Simulation summary

We ran Meep, on r2SCAN with the gap of HSE06 on double perovskite IrCuSr2O6 and found that its contrast of the mask's dense lines is 99.6 % and its mask's difference in best focus between two pitches is 6.4 nm.
We ran Meep, on r2SCAN with the gap of HSE06 on Ni2SrBaO6 (space group P-6m2) and found that its contrast of the mask's dense lines is 99.2 % and its mask's difference in best focus between two pitches is 6.4 nm.
When AgRe2B3 (space group P-3m1) is calculated with Meep, on r2SCAN+rVV10, the contrast of the mask's dense lines is 95.2 % and the mask's difference in best focus between two pitches is 5.7 nm.